r2SCAN+DMFT at 1200 K with no U on the anions run on CrVO4-type vanadium(III) orthophosphate, double counting: following, bands: r2scan, kelvin: 1200, wavelength: 633 finished: reflectivity at 633 nm (DMFT) = 9 %